Formula  Symmetry  Theory  Remark  Lattice thermal conductivity along a at 300 K by the Boltzmann equation in r2SCAN+U [W/(m K)]  Lattice thermal conductivity along b at 300 K by the Boltzmann equation in r2SCAN+U [W/(m K)]  Lattice thermal conductivity along c at 300 K by the Boltzmann equation in r2SCAN+U [W/(m K)]  Lattice thermal conductivity in its best direction at 300 K by the Boltzmann equation in r2SCAN+U [W/(m K)]  Mean lattice thermal conductivity with one isotope of each element at 300 K by the Boltzmann equation in r2SCAN+U [W/(m K)]
K₂NiO₂  I4/mmm  r2SCAN+U  without scattering by spins  3.27  3.27  4.82  4.82  3.82